When half-Heusler CoSbTi (space group F-43m) is calculated with DFT-PBEsol, the formation energy per atom is -0.7 eV/atom.
When CsTaO3 (cesium tantalum oxide) (space group Pm-3m) is calculated with DFT-r2SCAN, the calculated Eg is 2.3 eV.